First-principles data

r²SCAN+rVV10 run on I3K3O2Rb4 (space group No. 71) finished: effective mass of electrons = 0.36 m0